First-principles data

monoclinic MnSn2F6 (space group C2/c, #15)
functional: r2SCAN+U+rVV10
energy above hull: 87 meV/atom
density: 4.28 g/cm³
formation energy with spin-orbit coupling: -2.504 eV/atom

monoclinic GdCrVO6 (space group Cc, #9)
functional: r2SCAN+U
energy above hull: 139 meV/atom
density: 5.60 g/cm³

monoclinic C14H20Br3IN2 (space group C2/c, #15)
functional: r2SCAN+rVV10
energy above hull: 111 meV/atom
cohesive energy: 4.42 eV/atom
density: 2.02 g/cm³
formation energy with spin-orbit coupling: -0.171 eV/atom

cubic Fr3IrH6 (space group Fm-3m, #225)
functional: r2SCAN
energy above hull: 0.0 meV/atom
density: 7.20 g/cm³
formation energy with spin-orbit coupling: -0.394 eV/atom

monoclinic La3NiPd (space group C2/m, #12)
functional: r2SCAN
energy above hull: 29 meV/atom
cohesive energy: 4.54 eV/atom
density: 7.07 g/cm³

trigonal Li2AmF6 (space group P-31m, #162)
functional: r2SCAN
energy above hull: 0.0 meV/atom
cohesive energy: 4.58 eV/atom
density: 5.79 g/cm³
formation energy with spin-orbit coupling: -3.398 eV/atom

K11In6Bi9 (space group P-1)
functional: r2SCAN+rVV10
energy above hull: 0.0 meV/atom
cohesive energy: 2.36 eV/atom
density: 5.31 g/cm³
formation energy with spin-orbit coupling: -0.474 eV/atom

orthorhombic La2TiNbN5 (space group Cmc2_1, #36)
functional: r2SCAN
energy above hull: 43 meV/atom
cohesive energy: 6.31 eV/atom
density: 6.46 g/cm³

anti-CdCl2-type Cs2O
functional: r2SCAN+rVV10
energy above hull: 0.0 meV/atom
cohesive energy: 2.66 eV/atom
density: 4.89 g/cm³
lab value: cohesive energy 2.5 eV per atom, density 4.65 g/cm³

hexagonal NaSrI3 (space group P-6, #174)
functional: r2SCAN+rVV10
energy above hull: 104 meV/atom
cohesive energy: 3.14 eV/atom
density: 3.82 g/cm³
formation energy with spin-orbit coupling: -1.635 eV/atom

hexagonal CaMgGe (space group P-62m, #189)
functional: r2SCAN
energy above hull: 13 meV/atom
cohesive energy: 3.21 eV/atom
density: 3.30 g/cm³

monoclinic Ba2Sr3CaS6 (space group C2/m, #12)
functional: r2SCAN+rVV10
energy above hull: 36 meV/atom
cohesive energy: 5.02 eV/atom
density: 3.76 g/cm³

triclinic MgV4O10 (space group P-1, #2)
functional: r2SCAN+U
energy above hull: 20 meV/atom
density: 3.54 g/cm³

K3Dy2TmO6 (space group C2/m)
functional: r2SCAN
remark: 4f levels left out
energy above hull: 1 meV/atom
density: 6.21 g/cm³

monoclinic SrGa2O4 (space group P2_1/c, #14)
functional: r2SCAN
energy above hull: 0.0 meV/atom
cohesive energy: 5.15 eV/atom
density: 4.81 g/cm³

triclinic C18H15NO3 (space group P-1, #2)
functional: r2SCAN+rVV10
energy above hull: 179 meV/atom
cohesive energy: 5.23 eV/atom
density: 1.48 g/cm³

trigonal RaRh2O6 (space group P-31m, #162)
functional: r2SCAN
energy above hull: 36 meV/atom
cohesive energy: 4.56 eV/atom
density: 6.39 g/cm³
formation energy with spin-orbit coupling: -1.300 eV/atom

NaLiMnSe2 (space group P3m1)
functional: r2SCAN
energy above hull: 0.0 meV/atom
cohesive energy: 3.42 eV/atom
density: 3.71 g/cm³

monoclinic SrCa2PbCl8 (space group P2/m, #10)
functional: r2SCAN+rVV10
energy above hull: 48 meV/atom
cohesive energy: 4.12 eV/atom
density: 3.09 g/cm³
formation energy with spin-orbit coupling: -2.429 eV/atom

rhombohedral K4NiBr6 (space group R-3c, #167)
functional: r2SCAN+U+rVV10
energy above hull: 10 meV/atom
density: 3.40 g/cm³

triclinic Ca3V2Si3O12 (space group P-1, #2)
functional: r2SCAN+U
energy above hull: 0.0 meV/atom
density: 3.76 g/cm³
lab value: Ca3V2Si3O12 (garnet, Ia-3d): density 3.765 g/cm³ (298 K, X-ray diffraction)

monoclinic Rb2Li2PuO4 (space group C2/m, #12)
functional: r2SCAN
energy above hull: 0.0 meV/atom
cohesive energy: 4.47 eV/atom
density: 6.03 g/cm³
formation energy with spin-orbit coupling: -2.343 eV/atom

Rb3Tl3CrCl8 (space group C2/m)
functional: r2SCAN+U+rVV10
energy above hull: 65 meV/atom
density: 3.91 g/cm³
formation energy with spin-orbit coupling: -1.549 eV/atom

monoclinic Li3PaTe4 (space group P2/c, #13)
functional: r2SCAN+rVV10
energy above hull: 20 meV/atom
cohesive energy: 3.79 eV/atom
density: 5.79 g/cm³
formation energy with spin-orbit coupling: -1.081 eV/atom

monoclinic LiVCl3 (space group C2/m, #12)
functional: r2SCAN+U
energy above hull: 23 meV/atom
density: 2.57 g/cm³

KTl2YBr6 (space group R3)
functional: r2SCAN+rVV10
energy above hull: 46 meV/atom
cohesive energy: 3.51 eV/atom
density: 4.64 g/cm³
formation energy with spin-orbit coupling: -1.585 eV/atom

monoclinic RbLiCoBr4 (space group P2_1/m, #11)
functional: r2SCAN+U+rVV10
energy above hull: 40 meV/atom
density: 3.75 g/cm³

tetragonal RaGd2PdO5 (space group P4/mbm, #127)
functional: r2SCAN
energy above hull: 0.0 meV/atom
cohesive energy: 5.95 eV/atom
density: 9.21 g/cm³
formation energy with spin-orbit coupling: -2.855 eV/atom

monoclinic Li2NiMnTi2O8 (space group C2/m, #12)
functional: r2SCAN+U
energy above hull: 30 meV/atom
density: 4.07 g/cm³

cubic Cs2RbRuCl6 (space group Fm-3m, #225)
functional: r2SCAN+rVV10
energy above hull: 27 meV/atom
cohesive energy: 3.46 eV/atom
density: 3.54 g/cm³

rhombohedral Na3Tl3ZnBr8 (space group R-3m, #166)
functional: r2SCAN+rVV10
energy above hull: 63 meV/atom
cohesive energy: 2.85 eV/atom
density: 4.91 g/cm³
formation energy with spin-orbit coupling: -1.217 eV/atom

monoclinic K2H2P2O6·2H2O (space group P2_1/c, #14)
functional: r2SCAN
energy above hull: 57 meV/atom
cohesive energy: 4.20 eV/atom
density: 2.16 g/cm³